MnYSi [Pnma, orthorhombic] by r2SCAN → net magnetic moment 0.00 μB/formula unit
SnFe5 [P-3m1, trigonal] by SOGGA11 → net magnetic moment 11.66 μB/formula unit
GaNiRuMn [I-4m2, tetragonal] by optB88-vdW (remark: another spin order may be lower) → net magnetic moment 4.00 μB/formula unit
FeGe2 [Fmmm] by rSCAN → net magnetic moment 0.00 μB/formula unit
Hf3CaS6 [R-3, rhombohedral] by r2SCAN+rVV10 → net magnetic moment 0.00 μB/formula unit
AlGd2Ge2 [P4/mbm, tetragonal] by r2SCAN → net magnetic moment 0.00 μB/formula unit
Sn2TlTe3 [Immm, orthorhombic] by r2SCAN+rVV10 → net magnetic moment 0.00 μB/formula unit
LaCoO3 [R-3c] by r2SCAN → net magnetic moment 0.00 μB/formula unit
ScCa7F16 [Fm-3m, cubic] by PBE0 (remark: the magnetic order is undecided) → net magnetic moment 1.00 μB/formula unit
K2NaRuCl6 [C2/m] by r2SCAN+rVV10 → net magnetic moment 1.0 μB/formula unit
PtLu [Pnma, orthorhombic] by r2SCAN → net magnetic moment 0.00 μB/formula unit
TiBN2 [C2] by r2SCAN → net magnetic moment 0.00 μB/formula unit
NiFe3N [Pm-3m, cubic] by RPBE → net magnetic moment 8.22 μB/formula unit
NbFeS4 [P-6m2, hexagonal] by PBE+D3(BJ) (remark: another spin order may be lower) → net magnetic moment 1.45 μB/formula unit
HfTlKO3 [P21/m, monoclinic] by HSE06 → net magnetic moment 0.00 μB/formula unit
TcSi [P-6m2, hexagonal] by PBEsol → net magnetic moment 0.00 μB/formula unit